Calculated properties

With r2SCAN meta-GGA, we obtain for YRuZn (space group Imma, #74) a magnetisation of 0.11 T and a spin polarisation at Fermi level of -10 %.